First-principles data

Sc2MgN in Cmcm was studied in r2SCAN, where its number of interstitial electrons per formula unit equals 0.10.
Within r2SCAN+rVV10, Sr6Te5 in C2/m is found to have a number of interstitial electrons per formula unit of 0.84.
Sc5In2Sb in I4/mcm was studied in r2SCAN, where its number of interstitial electrons per formula unit equals 0.32.
Within r2SCAN, Sc6Sn2O in Fm-3m is found to have a number of interstitial electrons per formula unit of 0.17.
Sc9HfIn2 in P4/mmm was studied in r2SCAN, where its number of interstitial electrons per formula unit equals 0.28.